Formula	Space group	Functional	Remark	Result	measured
BaSr₂Cu₂	P4/mbm	DFT-r2SCAN	-	E_hull 102 meV per atom; cohesion energy 2.64 eV per atom; D(EF) 0.58 per eV per atom; Sommerfeld constant without mass enhancement 6.80 mJ/(mol K²); ρ 4.41 g/cm³	-
Ti₄FeAu	P4/mmm	PBEsol+DMFT	-	Sommerfeld coefficient 9.108 mJ/(mol K²)	-
melt-quenched amorphous Zr₇₀Cu₃₀ (at.%)	-	DFT-r2SCAN	a learned potential made the glass	S_vib(300 K) 4.64 k_B per atom; zero point energy EZP 25.2 meV per atom	-
ScMn₂B₄	Immm	DFT-r2SCAN	-	E_hull 64 meV per atom; cohesion energy 5.63 eV per atom; D(EF) 0.28 per eV per atom; Sommerfeld constant without mass enhancement 4.62 mJ/(mol K²); ρ 5.12 g/cm³	-
B20 RhSi	P213	DFT-r2SCAN	-	E_hull 39 meV per atom; cohesion energy 5.86 eV per atom; D(EF) 0.12 per eV per atom; Sommerfeld constant without mass enhancement 0.56 mJ/(mol K²); ρ 8.48 g/cm³	density = 8.51 g/cm³ (cubic)
HgInSbSe	R3m	DFT-PBEsol	-	lowest zone-center optical phonon frequency (negative if imaginary) 23.61 cm-1; CP(T = 300 K) 97.48 J/(mol K); absolute entropy at 298.15 K 189.36 J/(mol K)	-
Sr₂MgAg₃In₄	P4̄m2	DFT-r2SCAN	-	E_hull 83 meV per atom; cohesion energy 2.69 eV per atom; D(EF) 0.52 per eV per atom; Sommerfeld constant without mass enhancement 12.2 mJ/(mol K²); ρ 6.31 g/cm³	-
Na₄GaNp₃S₈	R3̄m	DFT-r2SCAN	-	E_hull 79 meV per atom; cohesion energy 4.39 eV per atom; D(EF) 0.28 per eV per atom; Sommerfeld constant without mass enhancement 10.4 mJ/(mol K²); ρ 5.12 g/cm³; energy of formation including the spin-orbit interaction -1.618 eV per atom	-
LaRu₂Al₂B	P4/mmm	PBEsol+DMFT	-	Sommerfeld coefficient 5.694 mJ/(mol K²)	-
Zr₂Te₂Se	P3̄m1	r2SCAN+rVV10	-	E_hull 77 meV per atom; cohesion energy 5.13 eV per atom; D(EF) 0.33 per eV per atom; Sommerfeld constant without mass enhancement 3.95 mJ/(mol K²); ρ 6.43 g/cm³; energy of formation including the spin-orbit interaction -1.190 eV per atom	-
AlMo₃	Immm	PBEsol+DMFT	-	Sommerfeld coefficient 8.504 mJ/(mol K²)	-
TiSTe	R3̄m	PBEsol+DMFT	-	Sommerfeld coefficient 3.084 mJ/(mol K²)	-